Simulation summary

Within r2SCAN+rVV10, fluorite-type NiSi2 (110) covered by pyrochlore La2Zr2O7 (110) (remark: an idealized interface; this method failed its lab check) is found to have an inverse areal capacitance of the interface with ions free to relax of 1.9 m²/F and an interface contribution to EOT (relaxed ions) of 0.6 angstrom.